First-principles data

With r2SCAN meta-GGA, we obtain for HgUO4 (R-3m) a total magnetic moment of 0.00 μB per formula unit.
Calculations on Ca3Pt4Al7 (C2/m, no. 12) with r2SCAN meta-GGA yield a total magnetic moment per formula unit of 0.00 μB.
Calculations on TiW2Fe (Fm-3m, no. 225) with r2SCAN meta-GGA yield a magnetic moment of 1.25 μB per formula unit.
With r²SCAN+rVV10, we obtain for Zn(IO3)Cl (R3) a total magnetic moment of 0.00 μB per formula unit.
With DFT (PBEsol), we obtain for Be3CoO4 (I-42m, no. 121) (remark: other calculations of this phase find no net moment) a magnetic moment of 3.00 μB per formula unit.
Calculations on Ge4SbTe5 (Immm) with r²SCAN+rVV10 yield a total spin moment of 0.00 μB/formula unit.
With WC, we obtain for HfCr2N3 (I4/mmm, no. 139) (remark: another spin order may be lower) a total magnetic moment per formula unit of 5.33 μ_B.
Calculations on EuMoO4 (I41/a) with r2SCAN meta-GGA yield a net magnetic moment of 7.00 μB/formula unit.
Calculations on SrCaFe2As3P (Pm, no. 6) with r2SCAN meta-GGA yield a total magnetic moment of 0.00 μB per formula unit.
Calculations on Dy2S3 (Pnma, no. 62) with HSE06+D3 (remark: 4f moments left out) yield a total magnetic moment per formula unit of 0.00 μB.
With r2SCAN meta-GGA, we obtain for MnFe7Pd6Ni2 (C2, no. 5) (remark: another spin order may be lower) a total magnetic moment of 29.09 μB per formula unit.
With DFT (PBEsol), we obtain for CrFe2Ir9 (P-3m1) (remark: doubtful: two programs disagree under PBEsol; another spin order may be lower) a net moment per formula unit of 6.10 μB.